derived from diffusion Monte Carlo on cohesion (with LDA's fixed nodes) and from the RPA on formation and cohesion (on r2SCAN's orbitals) gives rock-salt SrSe a RPA underbinding in the cohesive energy of 0.20 eV/atom.